## Pd3Se in Cmcm
r2SCAN results
unit cell volume (Z = 4): 266.6 Å³

## Zn$_{3}$WN$_{4}$ in No. 121
HSE12s results
unit cell volume (Z = 2): 195.8 Å³
volume per atom: 12.24 Å³

## Ge$_{3}$Si in No. 44
GFN1-xTB (tight binding) results
unit cell volume: 379.3 Å³
number of formula units Z: 4
volume per atom: 23.70 Å³

## RaSrPbF$_{6}$ in No. 44
HSE06 results
volume of the unit cell: 333.4 Å³
number of formula units Z: 2

## K$_{2}$TaVO$_{6}$ in No. 123
PET-MAD-S 1.6 (machine-learned potential) results
conventional cell volume: 118.9 Å³
number of formula units Z: 1

## LaScGe$_{2}$ in No. 38
PBEsol results
unit cell volume: 181.6 Å³
number of atoms in the cell: 8

## Sn$_{3}$Ge$_{4}$ in No. 12
PBEsol results
unit cell volume (Z = 4): 775.1 Å³
volume per atom: 27.68 Å³

## MgSnAs$_{2}$ in No. 156
SCAN results
cell volume V (Z = 1): 110.7 Å³

## Sc$_{4}$HO$_{3}$ in No. 221
r2SCAN results
conventional cell volume (Z = 1): 88.80 Å³
volume per atom: 11.10 Å³

## orthorhombic Ca$_{3}$NAs
PBEsol results
conventional cell volume (Z = 4): 419.5 Å³

## YFe$_{2}$Si$_{2}$ in No. 139
PET-MAD-S 1.6 (machine-learned potential) results
conventional cell volume (Z = 2): 147.4 Å³

## InTaSe$_{2}$ in No. 187
r2SCAN+rVV10 results
volume of the unit cell: 93.64 Å³
number of formula units Z: 1

## BaPd$_{2}$InSi in No. 129
r2SCAN results
conventional cell volume (10 atoms): 219.4 Å³
volume per atom: 21.94 Å³

## stannite-type Cu$_{2}$HgSnSe$_{4}$
PET-MAD-S 1.6 (machine-learned potential) results
volume of the unit cell: 396.0 Å³
number of formula units Z: 2

## In$_{2}$GaBP$_{3}$Sb in No. 38
HSE06 results
conventional cell volume: 355.8 Å³
number of formula units Z: 2

## NbCuAl2 in P4/mmm
r2SCAN results
cell volume V (4 atoms): 59.04 Å³
volume per atom: 14.76 Å³

## InBAs$_{2}$ in No. 160
PBEsol results
unit cell volume (hexagonal axes): 245.0 Å³
number of atoms in the cell: 12

## Sr3Co2O7 in I4/mmm
r2SCAN+U results
unit cell volume (24 atoms): 296.6 Å³

## SbS$_{2}$ in No. 12
SCAN+rVV10 results
cell volume (Z = 4): 278.8 Å³

## pentacopper silicide (Cu$_{5}$Si) in No. 155
mBEEF results
unit cell volume (hexagonal axes, Z = 3): 203.7 Å³

## TiWAl$_{2}$ in No. 65
PBEsol results
unit cell volume: 122.1 Å³
number of atoms in the cell: 8

## Zn3S2Se in Cc
LDA results
unit cell volume: 465.4 Å³
number of atoms in the cell: 24

## ZnCo3Te4O12 in P-1
N12 results
remark: not the ground state
unit cell volume: 232.5 Å³
number of formula units Z: 1
volume per atom: 11.63 Å³

## Y$_{2}$Pt$_{2}$SnGe in No. 115
r2SCAN results
unit cell volume: 138.6 Å³
number of formula units Z: 1